Sr2Ni2SnSi3 in Cm, +1.5% uniaxial strain along [100] | SG4 | density of electronic states g(E) within roughly 0.4 eV on either side of the Fermi level: 0.467 states/eV per atom
tetragonal Mg9GaSn2 in P4/mmm, In_{Sn}, on 1 of 8 sublattice sites | OFR2 | density of electronic states g(E) within roughly 0.4 eV on either side of the Fermi level: 0.382 states/eV per atom
hexagonal Ti5Sn3 in P63/mcm | SOGGA | density of electronic states g(E) within roughly 0.4 eV on either side of the Fermi level: 0.914 states/eV per atom
orthorhombic Hf2CoPd in Amm2 | LAK | density of electronic states g(E) within roughly 0.4 eV on either side of the Fermi level: 0.675 states/eV per atom